{"compound": "monoclinic LiFeP2O7", "space_group": "P21", "method": "r2SCAN+U", "elastic constant (C46) [GPa]": -9.2}
{"compound": "B60C40 glass (density 1.830 g/cm³)", "method": "r2SCAN+rVV10", "remark": "a learned potential made the glass", "Young's modulus [GPa]": 195, "mean coordination": 4.05, "mean bond length [Å]": 1.659, "formation energy [eV/atom]": 0.394, "pressure [GPa]": -6.7}
{"compound": "orthorhombic BaCaCdAs2", "space_group": "Cmc21", "method": "r2SCAN+rVV10 shifted to the HSE06 gap", "refractive index at 589 nm (along a)": 3.83, "refractive index at 589 nm (along b)": 4.08, "refractive index at 589 nm (along c)": 3.53}
{"compound": "Ag2Zn9Ga", "space_group": "P4/mmm", "method": "r2SCAN meta-GGA", "absorption of a small sphere in water (400 to 700 nm) [μm²/μm³]": 7.3, "absorption of a small sphere in water (700 to 1350 nm) [μm²/μm³]": 0.85}